As measured, CdCl2 (R-3m) has a formation enthalpy of -391.5 kJ/mol, or -1.353 eV/atom (C19, 298.15 K). According to RPBE, CdCl2 (space group R-3m) (remark: it relaxed far from the starting structure) has a formation energy of -1.10 eV/atom.
At the SevenNet-l3i5 (machine-learned potential) level, tetragonal EuIr2Sb2 (space group #139) shows a lowest optical phonon at the zone centre (negative if imaginary) of 51.13 cm⁻¹.
According to r²SCAN+rVV10, orthorhombic SnS (space group #29) has a magnetic moment of 0.00 μB/atom.
At the hybrid DFT (HSE06) level, a Mg_Cu center in monoclinic CuCdAlTe3 (space group #8) shows a transition level above valence band (+1/0) of 1.49 eV and a transition level below conduction band (+1/0) of 0.02 eV.
At the DFT (PBEsol) level, tetragonal HfCr2N (space group #129) shows a lowest optical phonon at the zone centre (negative if imaginary) of 71.34 cm⁻¹.
According to r²SCAN+rVV10, Ag(111) [Fm-3m]/CdSe(11-20) [P63mc], fit 3 has a shortest distance across of 2.71 Å and an interface dipole of -0.375 eV.
According to DFT (r2SCAN), TiCr2AlC2 (space group P63/mmc) has a rms displacement at 298 K (C, c) of 0.062 Å and a rms displacement at 298 K (C, perpendicular to c) of 0.058 Å.
According to rev-vdW-DF2, monoclinic TiSTe (space group #12) (remark: doubtful: it includes the strain energy of another functional's geometry) has a formation energy of -1.08 eV/atom.
According to DFT (r2SCAN), amorphous lanthanum silicon zirconium oxide (Si/(La+Si+Zr) = 0.18, Zr/(La+Si+Zr) = 0.18) (remark: a learned potential made the glass) has a static dielectric constant of 21.387.
At the r²SCAN+rVV10 level, monoclinic Bi4As3Se (space group #6) (remark: metallic, and in good metals electrons carry most of the heat) shows a bulk over shear modulus of 2.74, a longitudinal sound speed of 2.85 km/s, a transverse sound speed of 1.41 km/s, a mean sound speed of 1.59 km/s, a Debye temperature of 156 K and a minimum lattice thermal conductivity of 0.35 W/(m K).
According to DFT (PBEsol), orthorhombic BaZnOTe (space group #63) has a lowest optical phonon at the zone centre (negative if imaginary) of -42.02 cm⁻¹, a mean electronic relative permittivity of 6.975 and a long-wavelength refractive index (mean over directions) of 2.641.
According to DFT (r2SCAN), hexagonal Hf2RuAl3 (space group #194) (remark: metallic, and in good metals electrons carry most of the heat) has a bulk over shear modulus of 1.53, a longitudinal sound speed of 5.70 km/s, a transverse sound speed of 3.36 km/s, a mean sound speed of 3.73 km/s, a Debye temperature of 434 K and a minimum lattice thermal conductivity of 1.1 W/(m K).